Simulation summary

Os (P6_3/mmc, #194) by PBEsol → lowest optical phonon at the zone centre (negative if imaginary) 167.6 cm⁻¹, mean linear thermal expansion coefficient at 300 K 4.717 10⁻⁶/K, thermal expansion coefficient across the c axis at 300 K 4.233 10⁻⁶/K, thermal expansion coefficient along the c axis at 300 K 5.684 10⁻⁶/K, mean Grüneisen parameter at 300 K 2.190, heat capacity at constant pressure at 300 K 24.23 J/(mol K); vs experiment: linear thermal expansion coefficient = 5 10⁻⁶/K (hexagonal, 298 K), linear thermal expansion coefficient = 4.9 10⁻⁶/K (hcp, in the basal plane), linear thermal expansion coefficient = 5.9 10⁻⁶/K (along c, 293 K), Grüneisen parameter = 2 (close-packed), heat capacity = 24.89 J/(mol K) (298.15 K)
hexagonal Na3Sb (P6_3/mmc, #194) by PBEsol → lowest optical phonon at the zone centre (negative if imaginary) 46.49 cm⁻¹, mean linear thermal expansion coefficient at 300 K 25.85 10⁻⁶/K, thermal expansion coefficient across the c axis at 300 K 30.66 10⁻⁶/K, thermal expansion coefficient along the c axis at 300 K 16.24 10⁻⁶/K, mean Grüneisen parameter at 300 K 1.152, heat capacity at constant pressure at 300 K 99.28 J/(mol K)
LiReO4 (Cmcm, #63), element: Li by a learned potential, harmonic, at constant volume, on a structure that the potential relaxed and DFT didn't → harmonic heat capacity at 298 K by a learned potential 110.4 J/(mol K)
NaCuO2 (Cmcm) by PBEsol, harmonic, at constant volume → harmonic heat capacity at 298 K by PBEsol 78.8 J/(mol K)
wurtzite InP (P6_3mc, #186) by PBEsol → entropy at 298.15 K 64.96 J/(mol K); vs experiment: InP (F-43m): standard entropy = 59.8 J/(mol K) (298 K)
α-MgH2 by PET-OMAD-S (machine-learned potential) → entropy at 298.15 K 32.58 J/(mol K); vs experiment: standard entropy = 31.09 J/(mol K) (298.15 K)
antifluorite Na2O by PBE → lowest optical phonon at the zone centre (negative if imaginary) 232.6 cm⁻¹, mean linear thermal expansion coefficient at 300 K 28.65 10⁻⁶/K, mean Grüneisen parameter at 300 K 1.544, heat capacity at constant pressure at 300 K 70.02 J/(mol K), entropy at 298.15 K 77.79 J/(mol K); vs experiment: heat capacity = 69.1 J/(mol K) (298 K), standard entropy = 72.8 J/(mol K) (298 K)
Ta2MoN3 (P-6m2, #187) by PBEsol → entropy at 298.15 K 108.06 J/(mol K)